Simulation summary

Crystal  Space group  Theory  Reflectance trough wavelength [nm]  R at the reflectance dip [%]
rhombohedral Ca4HfTa3N8  #166  r²SCAN  550  15
ErGa2  P6/mmm  r²SCAN  450  43
tetragonal SrRu2P2  #139  r²SCAN  520  37
Sr2LaAl2O7  I4/mmm  r²SCAN  610  3